DFT results

Cs2CdICl3 (P21/m) by HSE06 -> calculated smallest direct gap 4.72 eV
Li3MoO3F3 (R3, rhombohedral) by HSE06 -> calculated smallest direct gap 5.75 eV
KNa5As2 (R-3m) by HSE06 -> calculated smallest direct gap 1.03 eV
Na2CaSiO4 (P213) by HSE06 -> calculated smallest direct gap 5.14 eV
Bi2MoO5Br2 (Amm2, orthorhombic) by HSE06 -> calculated smallest direct gap 2.84 eV
Pb2CdWO6 (Cm, monoclinic) by HSE06 -> calculated smallest direct gap 3.85 eV
SrThO3 (Pnma, orthorhombic) by HSE06 -> calculated smallest direct gap 5.49 eV
Rb2TlGaTe4 (C2/c) by r2SCAN -> calculated smallest direct gap 0.94 eV
Sr2IrH5 (I4mm, tetragonal) by HSE06 -> calculated smallest direct gap 1.26 eV
Lu7Ir5Te8 (Amm2, orthorhombic) by r2SCAN -> calculated smallest direct gap 0.24 eV
K3FeO4 (I-42m, tetragonal) by r²SCAN+rVV10 -> calculated smallest direct gap 0.83 eV
Cs2Ag2TiS4 (P42/mcm, tetragonal) by r²SCAN+rVV10 -> calculated smallest direct gap 2.08 eV